Calculated properties

[r2SCAN] SrSnO (#129): unit cell volume (12 atoms) = 253.8 Å³
[PBE] La3Ge (#221): unit cell volume (4 atoms) = 117.6 Å³
[PET-MAD-S 1.6 (machine-learned potential)] Hf3Pt2 (P-3m1): unit cell volume = 104.2 Å³, number of formula units Z = 1, volume per atom = 20.85 Å³
[r2SCAN] Mo4FeNiB4 (#128): unit cell volume (Z = 2) = 207.8 Å³
[r2SCAN] Al3B2P3As2 (#160): unit cell volume (hexagonal axes) = 534.6 Å³, number of atoms in the cell = 30, volume per atom = 17.82 Å³
[optPBE-vdW] Cu6InSn (#187): unit cell volume = 118.5 Å³, number of atoms in the cell = 8, volume per atom = 14.82 Å³
[r2SCAN+rVV10] CuZnGaSe3 (#20): unit cell volume (Z = 4) = 523.4 Å³, volume per atom = 21.81 Å³
[PET-MAD-S 1.6 (machine-learned potential)] ZrTi2SnS8 (C2/m): unit cell volume = 526.0 Å³, number of formula units Z = 2
[r2SCAN] CrOs2Rh2 (R-3m): unit cell volume (hexagonal axes) = 207.6 Å³, number of formula units Z = 3
[r2SCAN] AgAl2 (#164): unit cell volume = 49.11 Å³, number of atoms in the cell = 3
[r2SCAN] HfAgF6 (#225): unit cell volume = 585.5 Å³, number of formula units Z = 4
[PBEsol] AgLi2CuS2 (#187): unit cell volume (Z = 1) = 93.66 Å³, volume per atom = 15.61 Å³
[PBE] EuTa2O6 (#12): unit cell volume (Z = 2) = 267.1 Å³
[r2SCAN] HfMo3O6 (#193): unit cell volume = 226.0 Å³, number of formula units Z = 2, volume per atom = 11.30 Å³
[PBEsol] Cs2PdS2 (#71): unit cell volume (10 atoms) = 279.4 Å³
[HSE06] SrCuO2 (#63): unit cell volume (Z = 4) = 223.0 Å³, volume per atom = 13.93 Å³
[PBEsol] FeZn6Ga6 (#12): unit cell volume = 393.3 Å³, number of formula units Z = 2
[rev-vdW-DF2] GeSn2Se2Te (#156): unit cell volume (Z = 1) = 173.3 Å³
[r2SCAN] ZrSnO4 (#113): unit cell volume = 150.1 Å³, number of formula units Z = 2
[TPSS] B2 VRu (#221): unit cell volume = 26.65 Å³, number of atoms in the cell = 2
[r2SCAN+U] RaCd2V2O8 (I41/acd): unit cell volume = 1531 Å³, number of formula units Z = 8, volume per atom = 14.72 Å³
[PET-OMat-S (machine-learned potential)] BaCo2Ga2 (#139): unit cell volume = 206.0 Å³, number of formula units Z = 2, volume per atom = 20.60 Å³
[MACE-MPA-0 (machine-learned potential)] Ba2AuO3 (Immm): unit cell volume = 228.2 Å³, number of formula units Z = 2
[r2SCAN] gallium fluoride (#167): unit cell volume (hexagonal axes, 24 atoms) = 276.7 Å³
[r2SCAN] CdAsP (#24): unit cell volume (Z = 4) = 285.7 Å³, volume per atom = 23.81 Å³
[PBE+D3(BJ)] PbTiBr6 (#146): unit cell volume (hexagonal axes, 24 atoms) = 761.1 Å³
[r2SCAN] Ba2Ca3Au4 (#14): unit cell volume = 531.7 Å³, number of formula units Z = 2
[PET-OMat-S (machine-learned potential)] BaPd5 (#191): unit cell volume = 119.3 Å³, number of atoms in the cell = 6, volume per atom = 19.88 Å³
[TM] Ti2MoPt (#225): unit cell volume = 243.7 Å³, number of formula units Z = 4, volume per atom = 15.23 Å³
[PBE] BeZrN2 (#156): unit cell volume (4 atoms) = 42.80 Å³, volume per atom = 10.70 Å³
[r2SCAN] ThCr2Si2-type BaRh2As2 (I4/mmm): unit cell volume = 214.1 Å³, number of formula units Z = 2
[LDA] hexagonal potassium bismuthide (#194): unit cell volume = 324.6 Å³, number of atoms in the cell = 8